Simulation summary

Crystal; Functional; Average volume per atom [Å³/atom]
pyrite-type platinum dinitride; MACE-MPA-0 (machine-learned potential); 9.8